Simulation summary

Q: What does DFT (r2SCAN) give for nickel polonide in P6_3/mmc?
A: The interband ε2 at 0.5 eV is 79, the interband ε2 at 0.75 eV is 39, the interband ε2 at 1 eV is 23, the interband ε2 at 1.25 eV is 21, the interband ε2 at 1.5 eV is 21 and the interband ε2 at 2 eV is 16.

Task: estimate the DFT (r2SCAN) result for Y6PtIn2 in P-62m.
Answer: on-site magnetic moment m_Pt 0.05 Bohr magnetons and on-site magnetic moment m_In -0.09 Bohr magnetons

Q: What does HISS+SOC give for RbAu2PS4 in I222 (constrained to the RbAu2PSe4 lattice)?
A: The lowest ω_opt(Γ) (< 0 if imaginary) is 22.95 1/cm.

Q: What does DFT (r2SCAN) give for Mg4SnSb in P4/mmm?
A: The D(EF) is 0.40 per eV per atom.